Calculated properties

[VASP (PBEsol)] Cu Σ5(100) twist with Ag and Zr: interfacial separation energy = 2.86 J/m², grain boundary segregation energy = -0.696 eV per solute, embrittling potency = -0.250 eV per solute
[PBEsol] MOS stack (gate TiN, dielectric 2.1 nm HfO2, IL 0.5 nm SiO2) with 1 C and 1 O at the second plane and with 3 of the O-plane sites and 4 of the contact-plane sites unoccupied: interfacial separation energy = 8.88 J/m²